## Hf2Ta3NbN6 (P-6m2)
DFT-LDA results
remark: doubtful: it includes the strain energy of another functional's geometry
formation energy: -1.7 eV/atom

## PdNaCsH2 (I4mm), +1.5% biaxial strain in the (001) plane, other dimensions held
r²SCAN+D3(BJ)-ATM results
energy relative to the unstrained cell: 1.282 meV/atom
mean in-plane stress, positive in tension: 0.608 GPa

## La3MgNi8 (R3m)
r2SCAN meta-GGA results
interband ε2 (3 eV): 17
interband ε2 (5 eV): 9.6

## SnCu6Ge (P-6m2)
r2SCAN meta-GGA results
states at Fermi level with spin-orbit coupling: 0.25 per eV per atom

## Ti8C5 (R-3m)
r2SCAN meta-GGA results
shear modulus: 122 GPa
Young's modulus: 298 GPa

## B1 aluminium nitride, vacancy on the nitrogen sublattice (VN)
r²SCAN with HSE06 band edges results
unpaired electrons (charge +3): 0.00
unpaired electrons (charge +2): 1
unpaired electrons (charge +1): 0.00
unpaired electrons (charge 0): 1
unpaired electrons (charge -2): 1
unpaired electrons (charge -3): 0.00

## GaNi9Ge2 (I4/mmm), I4/mmm order with 56% unlike pairs
r2SCAN meta-GGA results
volume: 11 Å³/atom

## Ta2ZrSe6 (C2/m)
r²SCAN+rVV10 results
interband ε2 (3 eV): 3.4
interband ε2 (5 eV): 9.9

## SnAl2BaS6 (C2/c)
r²SCAN+rVV10 shifted to the HSE06 gap results
theoretical onset above band gap: 0.09 eV
onset of direct absorption at 10 per μm: 2.57 eV
direct absorption at 589 nm: 2.2 per μm
efficiency of an ideal solar cell 0.5 μm thick by direct absorption: 25.4 %

## Th2KRb3Te6 (C2/m)
r²SCAN+rVV10 results
theoretical band gap: 1.5 eV

## BaSi7P10 (P1), Mn on Si's site, site 1a at 0.41 0.3 0.74
r²SCAN with HSE06 band edges results
remark: further charges may be stable
unpaired electrons (charge +2): 3
unpaired electrons (charge -1): 4
unpaired electrons (charge -2): 5

## Ac4SiGeI4 (P2/m), +2.4% biaxial strain in the (001) plane
PET-OMat-S+D3(BJ) (machine-learned potential) results
mean in-plane stress, positive in tension: 1.101 GPa

## Ag2Ir2Y5 (Cmce)
r2SCAN meta-GGA results
theoretical band gap: 0.0 eV

## Pt6CrNb (P4/mmm)
r2SCAN meta-GGA results
nearest neighbours (Nb–Pt): 2.77 Å
nearest neighbours (Pt–Pt): 2.77 Å
nearest neighbours (Cr–Pt): 2.79 Å

## tremolite (Ca2Mg5Si8O24H2)
r2SCAN meta-GGA results
rms displacement along one axis at 298 K (Ca): 0.087 Å
rms displacement along one axis at 298 K (Mg): 0.072 Å
rms displacement along one axis at 298 K (H): 0.162 Å
rms displacement along one axis at 298 K (Si): 0.063 Å
rms displacement along one axis at 298 K (O): 0.080 Å

## Ag3SO4F (P-43m)
DFT (PBEsol) results
volume: 14 Å³/atom

## Sr4P2O(101) (I4/mmm) on top of CdZnTe2(001) (P-4m2) [zincblende (100)], coincidence cell 2
r²SCAN+rVV10 with HSE06 band edges results
valence offset (film less substrate): 0.146 eV
conduction offset (film less substrate): 0.522 eV

## ZrHf2N (Cmmm), +2.4% uniaxial strain along [010], other dimensions held
HSE06 hybrid DFT results
lowest optical phonon at the zone centre (negative if imaginary): 98.50 cm⁻¹

## Y2MgRu (Pnma)
r2SCAN meta-GGA results
electrons per atom (filled shells, Y 4d): 2.1
band centre from the Fermi level (filled shells, Y 4d): -1.74 eV
electrons per atom (filled shells, Ru 4d): 7.7
band centre from the Fermi level (filled shells, Ru 4d): -1.89 eV

## La2O2(CO3) (C2/c), holes
r²SCAN+SOC results
highest power factor over relaxation time (300 K): 12 ×10¹⁰ W/(m K² s)
highest power factor over relaxation time (600 K): 20 ×10¹⁰ W/(m K² s)
highest power factor over relaxation time (900 K): 22 ×10¹⁰ W/(m K² s)

## PtMgTeO6 (P-31c), at 600 K
r2SCAN meta-GGA results
lattice thermal conductivity (a): 10 W/(m K)
lattice thermal conductivity (b): 10 W/(m K)
lattice thermal conductivity (c): 2.9 W/(m K)

## Ca6SeS5 (C2/m)
HSE06 hybrid DFT results
volume: 24 Å³/atom

## IrFe5Ti6 (Cmmm)
r²SCAN+SOC results
spin magnetisation: 0.10 T

## GaIn3Y4 (P4/mmm)
r2SCAN meta-GGA results
nearest neighbours (Y–Ga): 3.12 Å
nearest neighbours (Y–In): 3.24 Å

## Ag2HgSF2 (Cmcm)
r²SCAN shifted to the HSE06 gap results
refractive index at 589 nm (along a): 2.22
refractive index at 589 nm (along b): 2.26
refractive index at 589 nm (along c): 2.25

## PtCoLa2N (P4/mmm)
r²SCAN+SOC results
orbital moments (spins along b, Co): 0.069 μB
orbital moments (spins along b, N): 0.002 μB
orbital moments (spins along a, Co): 0.067 μB
orbital moments (spins along a, N): 0.002 μB

## IrYGe (P-62m)
r2SCAN meta-GGA results
electrons per atom (filled shells, Ge 4p): 3.0
band centre from the Fermi level (filled shells, Ge 4p): -3.13 eV

## AcTlSe2 (R-3m)
r²SCAN+rVV10 results
hole mass (in the ab plane): 0.45 m_e
hole mass (along c): 0.27 m_e

## RuFeTaTi (P4mm)
r2SCAN meta-GGA results
interband ε2 (0.5 eV): 45
interband ε2 (0.75 eV): 25
interband ε2 (1 eV): 26
interband ε2 (1.25 eV): 24
interband ε2 (1.5 eV): 27
interband ε2 (2 eV): 30

## Al2Mo2V5 (P-1)
r2SCAN meta-GGA results
elastic constant (C45): -3.0 GPa
elastic constant (C46): -9.0 GPa
elastic constant (C56): 7.0 GPa

## PbCuNiF6 (P-31c)
HSE06 hybrid DFT results
theoretical least direct gap: 4.03 eV
theoretical band gap with spin-orbit coupling: 4.02 eV

## RbTlGeOS2 (C2/m)
r²SCAN+rVV10 results
formation energy: -1.1 eV/atom